First-principles data

orthorhombic In2Rb3Sb3 in Cmcm, orthorhombic by a learned potential, on slabs that it relaxed and DFT didn't -> weighted surface energy ⟨γ⟩ from the Wulff construction (slabs optimised with an ML potential, not with DFT) 0.26 J/m2, area fraction of the dominant facet family in the Wulff shape (MLIP-relaxed slabs, no DFT relaxation) 45 %, flatness of the Wulff polyhedron based on surface slabs relaxed only with a machine-learned force field 1.895, Wulff shape elongation (MLIP-relaxed slabs, no DFT relaxation) 1.13, Wulff particle sphericity Ψ (surface slabs relaxed by a machine-learning force field, not DFT) 0.81